Simulation summary

Formula & Method & Remark & Electron barrier [eV] & Hole barrier [eV] \\
\hline
GaGeTe(0001) [R-3m] contacted by Nb3S4(11-20) [P63/m] & r2SCAN+rVV10 with HSE06 band edges & this method failed a lab check: a barrier's change between two metals on one substrate & 0.25 & 0.55 \\